Simulation summary

r²SCAN gives the (001) face of tetragonal Ta5B2P (space group I4/mcm, No. 140) (P-terminated, with 2 Ta beneath and, on the other side, terminated by 2 Ta, with TaB2 beneath) a surface energy γ̄ (mean of top and bottom surfaces) of 2.64 J m⁻² and a mean direction-averaged surface stress (tensile positive) of 2.9 N/m.
r²SCAN predicts that rhombohedral Cd3Mg5Se4Te4 (space group R3m, No. 160) has a m_e* of 0.20 m_0.
r²SCAN predicts that cubic LaCu4Au (space group F-43m, No. 216) has an elastic constant C11 of 158 GPa, an elastic constant C12 of 92.8 GPa and an elastic constant C44 of 29.3 GPa.
HSE predicts that tetragonal KAuSe2 (space group P4/mbm, No. 127) ((100)-plane biaxial strain: -3%, cell clamped out of plane) has a calculated band-gap energy of 1.7 eV.
r²SCAN predicts that cubic MgCuSn (space group F-43m, No. 216) has an electron-phonon resistivity at 300 K of 6 μΩ-cm.
r2SCAN+rVV10 predicts that P-31c Ti3O(0001)/F-43m BN(111)B has a shortest interatomic distance across the interface of 2.05 Å and an interfacial dipole of -0.847 eV.
r²SCAN predicts that orthorhombic Ca3PbS4 (space group Pmmm, No. 47) has an E_hull of 17 meV per atom, an atomisation energy per atom of 4.61 eV atom⁻¹, a density of 3.92 g/cc and a formation energy with SOC of -1.963 eV atom⁻¹.
r²SCAN gives a random alloy of InDyO3 (space group Ia-3, No. 206) a formation enthalpy of -2.8 eV atom⁻¹.
r2SCAN+U gives the (010) face of monoclinic Ba2VO4 (space group P21/c, No. 14) (terminated by a half layer of Ba2O2, with Ba beneath) (remark: The ionisation energy lies outside the usual range, so it may be wrong) a surface energy of 0.7 J m⁻².
r²SCAN predicts that monoclinic RuIr5B4 (space group C2/m, No. 12) has an elastic constant C44 of 122 GPa, an elastic constant C55 of 114 GPa, an elastic constant C66 of 184 GPa, an elastic constant C15 of 98.5 GPa, an elastic constant C25 of 6.8 GPa and an elastic constant C35 of -82.3 GPa.
HSE06+BSE gives orthorhombic calcium hexafluorozirconate (space group Cmme, No. 67) an exciton binding energy (lowest direct state) of 2.272 eV, an excitation energy of the lowest-lying bright excitonic state of 6.820 eV and a refractive index at 589 nm including excitonic effects of 1.629.
r²SCAN predicts that trigonal EuSnSbO6 (space group P312, No. 149) has a per-axis rms displacement of Eu atoms from equilibrium at 0 K of 0.033 Å, a per-axis rms displacement of Sn atoms from equilibrium at 0 K of 0.031 Å, a per-axis rms displacement of Sb atoms from equilibrium at 0 K of 0.030 Å and a per-axis rms displacement of O atoms from equilibrium at 0 K of 0.055 Å.
r2SCAN+U gives orthorhombic vanadium oxyhydroxide (space group Pnma, No. 62) a magnetic moment of 0.5 μB/atom.
r2SCAN and r2SCAN+rVV10 predicts that monoclinic magnesium hexafluoroantimonate (space group C2, No. 5) has a largest linear electro-optic coefficient of 0.15 pm/V, a (n³r)_max of 0.47 pm/V and a largest electro-optic n³r normalised to the permittivity along the field of 0.11 pm/V.
r2SCAN+rVV10 shifted to the HSE06 gap gives orthorhombic MgCdTe2 (space group Pmc21, No. 26) an a-axis refractive index at 589 nm of 2.67, a refractive index along the b axis at 589 nm of 2.66 and an index of refraction along c at a wavelength of 589 nm of 2.68.
HSE predicts that wakefieldite (yttrium orthovanadate) has a largest eigenvalue of the κ_l tensor at room temperature (HSE06 + BTE) of 11.37 W/m·K.
r2SCAN+U shifted to the HSE06 gap gives CuNi9O10 (space group P-1) a n(0) of 2.17, an electronic part of the relative permittivity (ε_el) of 4.71, a 589 nm refractive index of 2.25, a birefringence in the long-wavelength limit of 0.095, a Δn(589 nm) of 0.147 and an Abbe no. of 16.
r²SCAN gives trigonal Ra3P6O6N8 (space group P-3, No. 147) an EFG V_zz (P) of 4.28 ×10²¹ V/m², an EFG asymmetry parameter η at the P site of 0.25, an EFG V_zz (O) of 8.63 ×10²¹ V/m², an EFG asymmetry parameter η at the O site of 0.08, a magnitude of the O quadrupole coupling constant of 5.34 MHz and a highest ν_NQR(O) of 1.60 MHz.
r2SCAN+U predicts that RbCuCl3 (space group C2/c) has a mean Bader effective charge Q_B of Rb of 0.89 e, a mean Bader effective charge Q_B of Cu of 1.01 e and a mean Bader effective charge Q_B of Cl of -0.63 e.
HSE06 + SOC gives electrons in rock salt rubidium chloride (space group Fm-3m, No. 225) a S at carrier concentration 1e+18 cm⁻³ and T = 900 K of -527 uV/K, a S at carrier concentration 1e+19 cm⁻³ and T = 900 K of -331 uV/K and a S at carrier concentration 1e+20 cm⁻³ and T = 900 K of -150 uV/K.
r²SCAN gives monoclinic PbU2S5 (space group P21/c, No. 14) a 3p-projected electron count per S site in the occupied bands of 4.5 and a centroid of the occupied S 3p PDOS (E_VBM = 0) of -3.01 eV.
r²SCAN gives monoclinic Na3Pa2TaN6 (space group C2/m, No. 12) an EFG V_zz (Pa) of 68.0 ×10²¹ V/m², an EFG asymmetry parameter η at the Pa site of 0.02, an EFG V_zz (Ta) of 14.2 ×10²¹ V/m², an EFG asymmetry parameter η at the Ta site of 0.01, a magnitude of the Ta quadrupole coupling constant of 1087 MHz and a highest ν_NQR(Ta) of 233 MHz.
r²SCAN gives orthorhombic Ca3Ni3Zn (space group Cmcm, No. 63) an unscreened free-carrier plasma energy ħω_p of 3.23 eV, a minimum unscreened plasma energy over polarizations of 2.96 eV, a lowest plasmon frequency of 6.13 eV, a −ε_1/ε_2 at 633 nm of 0.25, a solar absorptance of an opaque sample of 41 % and a luminous transmittance T_lum for a 10 nm thin film of 32 %.
r²SCAN gives SrYRh4 (space group F-43m) a temperature coefficient of resistance (TCR) at room temperature of 0.35 % per K, an electrical resistivity at 77 K of 4.4 μΩ-cm, a 8 nm wire resistivity at room temperature along the best of three axes of 43 μΩ-cm, an electronic mean free path λ at room temperature weighted by contribution to the current of 5.6 nm, a τ_Drude (300 K) of 9.6 fs and an electronic thermal conductivity κ_e at room temperature estimated using the Wiedemann-Franz law of 29 W/m·K.
HSE predicts that kesterite MgCu2SnSe4 (sheared by +1.5% between the [110] and [001] axes) has a calculated band-gap energy of 1.0 eV.
r²SCAN gives rhombohedral Cd4SSe2Te (space group R3m, No. 160) a formation enthalpy of -0.7 eV atom⁻¹.
r2SCAN+U gives InF3 (space group R-3c) (no spin) a density of 4.82 g/cc. Measurements on InF3 (hexagonal, R-3c) find a density of 4.39 g/cm³ (298 K).
r²SCAN predicts that Ca2Cu (space group C2/m) has a Ca 3d projected DOS at the Fermi level (states/eV per Ca atom) of 0.58 and a Cu 3d projected DOS at the Fermi level (states/eV per Cu atom) of 0.049.
r²SCAN gives orthorhombic LaErSc2O6 (space group Pmc21, No. 26) a bulk modulus B_0 of 173 GPa.
rVV10 gives trigonal Sb4Se4BrCl3 (space group P3m1, No. 156) (-2.4% strain applied along the [1-100] axis) a softest optical mode frequency at q = 0 (negative if unstable) of 52.39 cm⁻¹.
r²SCAN predicts that the (110) face of cubic magnesium peroxide (space group Pa-3, No. 205) (O-terminated, with Mg2O2 beneath) has a height of occupied surface states above the valence-band maximum (VBM) of 1.15 eV, a bulk CBM minus lowest unoccupied surface-state energy of 0.50 eV and a scalar surface stress ½ Tr f (positive if tensile) of 0.3 N/m.
r²SCAN gives tetragonal SrAg2Zn2 (space group P4/nmm, No. 129) a density of states at the Fermi energy of 0.47 per eV per atom.